DFT results

1. intermetallic LaPd₃Ni₂ in P6/mmm: DFT (PBEsol) cell volume V 97.67 Å³, number of formula units Z 1
2. intermetallic Y₂Pt₃CuAl₂ in P3m1: PET-OMat-S (machine-learned potential) cell volume V 149.5 Å³, number of formula units Z 1
3. Magnéli phase V₄O₇: r2SCAN+U cell volume V (22 atoms) 223.3 Å³, volume per atom 10.15 Å³
4. intermetallic AgPdAuSn₄ in P2/m: r2SCAN meta-GGA cell volume V (14 atoms) 321.6 Å³
5. uranium platinum phosphide UPt₂P₂ in P4/nmm: HSE06 hybrid DFT cell volume V (Z = 2) 170.8 Å³, volume per atom 17.08 Å³
6. thallium iodide TlI in Fd-3m: r2SCAN+rVV10 cell volume V 590.6 Å³, number of formula units Z 8, volume per atom 36.91 Å³
7. Zn2AgB in R3m: r2SCAN meta-GGA cell volume V (hexagonal axes) 160.8 Å³, number of atoms in the cell 12, volume per atom 13.40 Å³
8. intermetallic ThPdIn in P-62m: r2SCAN meta-GGA cell volume V 210.0 Å³, number of formula units Z 3, volume per atom 23.33 Å³